Re(Si) (site 6 of 8) in 24R-silicon carbide (doped with 12.5% rhenium) was studied in AM05 (remark: doubtful: the moment doesn't fit the electron count, so bands are partly filled on this k-mesh), where its total magnetization of the cell equals 0.654 μB and its largest single-site spin moment (m_max) equals 0.396 μB.
Within r2SCAN+rVV10, Pᵢ[0] in orthorhombic In₃AlP₂Sb₂ in Cmm2 (32-atom host supercell) is found to have a total magnetization of the cell of 1 μB and a largest single-site spin moment (m_max) of 0.182 μB.
Within r2SCAN, Cu(Sn) (4-fold site) in monoclinic Mg₃CdSn₂O₆ in Pm (1/4 substitution) is found to have a total magnetization of the cell of 1 μB and a largest single-site spin moment (m_max) of 0.614 μB.
Sn substituting for Ga in LiZn2GaSe4 in I-42m (1 in 4) was studied in PBEsol (remark: doubtful), where its total magnetization of the cell equals 0.104 μB and its largest single-site spin moment (m_max) equals 0.018 μB.
Within BEEF-vdW, a neutral native vanadium interstitial in monoclinic VAl₂Cl₈ in C2/c (44-atom host supercell) is found to have a total magnetization of the cell of 11 μB and a largest single-site spin moment (m_max) of 2.644 μB.
V(Si)[0] (site 2 of 5) in tetragonal ordered Ge₀.₂Si₀.₈ in I-4m2 (50-atom host supercell) was studied in TPSS, where its total magnetization of the cell equals 2 μB and its largest single-site spin moment (m_max) equals 0.128 μB.
Within LDA, Bi(Mg) in tetragonal Cs₃MgH₅ in I4/mcm (1/4 substitution) is found to have a total magnetization of the cell of 1 μB and a largest single-site spin moment (m_max) of 0.321 μB.
P(Se) (site 3 of 3) in trigonal ZrSn₂Se₆ in P-3m1 (1/24 substitution) was studied in r2SCAN+rVV10 (remark: doubtful), where its total magnetization of the cell equals 0.995 μB.
O(Cl) (site 2 of 3) in triclinic MoSCl₃ in P-1 (1/24 substitution) was studied in rVV10, where its total magnetization of the cell equals 7 μB and its largest single-site spin moment (m_max) equals 0.736 μB.